We ran DFT-PBEsol on AuCu2Sn4 (space group No. 12) and found that its average DOS within approximately ±0.2 eV of the Fermi level is 0.373 states/eV per atom, its modulus of rigidity (Hill average) is 24.42 GPa, its polycrystalline Young's modulus (Hill) is 66.74 GPa, its νH is 0.366, its polycrystalline longitudinal sound velocity is 3.542 km s⁻¹ and its vt (polycrystal) is 1.627 km s⁻¹. We ran LDA (VWN) on MoGeAs (space group No. 129) and found that its average DOS within approximately ±0.2 eV of the Fermi level is 0.788 states/eV per atom. We ran DFT-r2SCAN on LuCuSi (space group No. 186) (+3% biaxial strain in the (0001) plane) and found that its average DOS within approximately ±0.2 eV of the Fermi level is 0.133 states/eV per atom, its elastic strain energy is 17.39 meV per atom and its avg. in-plane stress (+ = tension) is 5.549 GPa. When CrLi8 (space group No. 139) (on the lattice of CrAu8) is calculated with DFT-HSE06, the average DOS within approximately ±0.2 eV of the Fermi level is 0.265 states/eV per atom, the degree of spin polarisation around EF is -14.06 % and the maximum site-projected spin moment is 4.452 μ_B. When ordered W0.5Mo0.5O2 (space group No. 65) is calculated with DFT-PBEsol, the average DOS within approximately ±0.2 eV of the Fermi level is 0.293 states/eV per atom, the modulus of rigidity (Hill average) is 150.6 GPa, the polycrystalline Young's modulus (Hill) is 386.9 GPa, the ħω_p (directional average) is 4.186 eV, the direction-averaged resistivity scaling figure of merit (ρ0λ) is 15.37 10⁻¹⁶ Ω m² and the νH is 0.284. We ran DFT-r2SCAN on Au3Al (space group No. 123) and found that its average DOS within approximately ±0.2 eV of the Fermi level is 0.309 states/eV per atom, its ħω_p (directional average) is 8.352 eV, its bare in-plane plasma frequency ωp,ab is 8.315 eV, its ωp ∥ c is 8.426 eV, its direction-averaged resistivity scaling figure of merit (ρ0λ) is 8.714 10⁻¹⁶ Ω m² and its basal-plane ρλ is 8.768 10⁻¹⁶ Ω m². We ran DFT-HSE06 on Cr3C2 (space group Cmcm) (+3% biaxial strain in the (001) plane) and found that its average DOS within approximately ±0.2 eV of the Fermi level is 0.445 states/eV per atom, its elastic strain energy is 29.44 meV per atom and its avg. in-plane stress (+ = tension) is 17.12 GPa. We ran DFT-r2SCAN on FeCoPtNi (space group No. 47) (+1% biaxial strain in the (001) plane, other dimensions held) and found that its average DOS within approximately ±0.2 eV of the Fermi level is 0.515 states/eV per atom, its degree of spin polarisation around EF is -44.02 % and its maximum site-projected spin moment is 3.158 μ_B. When PtAg3 (space group Pm-3m) (-1% biaxial strain in the (111) plane) is calculated with DFT-HSE06, the average DOS within approximately ±0.2 eV of the Fermi level is 0.253 states/eV per atom, the ⟨vF⟩ is 10.85 10⁵ m/s, the elastic strain energy is 2.087 meV per atom and the avg. in-plane stress (+ = tension) is -2.184 GPa. We ran DFT-HSE06 on Co3PtNi2 (space group No. 10) (+2.25% uniaxial strain along [010], other dimensions held) and found that its average DOS within approximately ±0.2 eV of the Fermi level is 0.294 states/eV per atom, its degree of spin polarisation around EF is -31.31 % and its maximum site-projected spin moment is 2.253 μ_B. We ran DFT (LDA) on RhCu7 (space group No. 225) (+1% biaxial strain in the (001) plane) and found that its average DOS within approximately ±0.2 eV of the Fermi level is 0.445 states/eV per atom, its elastic strain energy is 1.017 meV per atom and its avg. in-plane stress (+ = tension) is 1.458 GPa. We ran HSEsol on PdAu5Ni4 (space group Cmmm) and found that its average DOS within approximately ±0.2 eV of the Fermi level is 0.226 states/eV per atom, its degree of spin polarisation around EF is -14.33 % and its maximum site-projected spin moment is 1.013 μ_B. When the WNiSi (0 0 1) surface (space group No. 62) (6.9 Å film) is calculated with DFT-r2SCAN, the average DOS within approximately ±0.2 eV of the Fermi level is 0.506 states/eV per atom. We ran r2SCAN+SOC on CeRh2Sn2 (space group No. 129) and found that its average DOS within approximately ±0.2 eV of the Fermi level is 0.728 states/eV per atom, its maximum site-projected spin moment is 0.922 μ_B and its maximum absolute m_orb over all atomic sites is 0.203 μ_B. We ran vdW-DF2 on NiAg3InBi (space group No. 156) and found that its average DOS within approximately ±0.2 eV of the Fermi level is 0.416 states/eV per atom. When W2Ru (space group No. 164) (on the lattice of V2Ru) is calculated with vdW-DF, the average DOS within approximately ±0.2 eV of the Fermi level is 0.931 states/eV per atom. We ran DFT (LDA) on Hf6AlGaN (space group No. 216) (on the lattice of Hf6InGaN) and found that its average DOS within approximately ±0.2 eV of the Fermi level is 0.893 states/eV per atom. We ran revTPSS on Cu3Ti (space group No. 225) and found that its average DOS within approximately ±0.2 eV of the Fermi level is 0.735 states/eV per atom and its ⟨vF⟩ is 3.344 10⁵ m/s. We ran r2SCAN+D3(BJ) on the Cu3Al4 (11-20) surface (space group No. 166) (4.2 Å film) (remark: doubtful) and found that its average DOS within approximately ±0.2 eV of the Fermi level is 0.550 states/eV per atom. We ran BLYP on LaYNi2Ge4 (space group No. 38) (+1.5% biaxial strain in the (001) plane) and found that its average DOS within approximately ±0.2 eV of the Fermi level is 0.463 states/eV per atom. We ran optB88-vdW on CeIrAl4Ga2 (space group No. 123) (+6.75% shear strain between [110] and [001]) and found that its average DOS within approximately ±0.2 eV of the Fermi level is 1.033 states/eV per atom. When LaRu2RhB2 (space group No. 65) (on the lattice of YRu2RhB2) is calculated with DFT-r2SCAN, the average DOS within approximately ±0.2 eV of the Fermi level is 0.435 states/eV per atom, the ħω_p (directional average) is 4.414 eV and the direction-averaged resistivity scaling figure of merit (ρ0λ) is 12.83 10⁻¹⁶ Ω m². When Fe3CoPdMn (space group No. 156) is calculated with DFT-PBEsol, the average DOS within approximately ±0.2 eV of the Fermi level is 1.249 states/eV per atom, the degree of spin polarisation around EF is -8.99 % and the maximum site-projected spin moment is 2.917 μ_B. We ran WC on SrPbCu2As2 (space group No. 164) and found that its average DOS within approximately ±0.2 eV of the Fermi level is 0.229 states/eV per atom. When CuP (space group No. 63) (on the lattice of RuP) is calculated with mBEEF, the average DOS within approximately ±0.2 eV of the Fermi level is 0.394 states/eV per atom. We ran DFT-r2SCAN on Ni2CuSn (space group No. 59) and found that its average DOS within approximately ±0.2 eV of the Fermi level is 0.493 states/eV per atom and its relative energy E_rel (reference: Fm-3m structure) is -6.28 meV per atom. When MgHfAg4 (space group No. 65) (at 1.5 GPa) is calculated with DFT-r2SCAN, the average DOS within approximately ±0.2 eV of the Fermi level is 0.380 states/eV per atom. When IrIn2 (space group No. 225) is calculated with optB88-vdW, the average DOS within approximately ±0.2 eV of the Fermi level is 0.495 states/eV per atom and the ⟨vF⟩ is 8.196 10⁵ m/s. We ran BLYP on CuFe3PtNi (space group Pm) and found that its average DOS within approximately ±0.2 eV of the Fermi level is 0.855 states/eV per atom, its degree of spin polarisation around EF is -57.36 % and its maximum site-projected spin moment is 2.638 μ_B. We ran DFT-PBEsol on ScInGe (space group No. 63) and found that its average DOS within approximately ±0.2 eV of the Fermi level is 0.413 states/eV per atom, its modulus of rigidity (Hill average) is 32.13 GPa, its polycrystalline Young's modulus (Hill) is 84.68 GPa, its νH is 0.318, its polycrystalline longitudinal sound velocity is 4.346 km s⁻¹ and its vt (polycrystal) is 2.246 km s⁻¹. When Pt2Ge3 (space group No. 164) is calculated with DFT-HSE06, the average DOS within approximately ±0.2 eV of the Fermi level is 0.359 states/eV per atom. When LuGa2Al2 (space group No. 139) is calculated with DFT (LDA), the average DOS within approximately ±0.2 eV of the Fermi level is 0.389 states/eV per atom.